Simulation summary

- MgAgGaSe2S [P1]: HSE06 average distance d_avg from S to the 4 nearest atoms 2.438 Å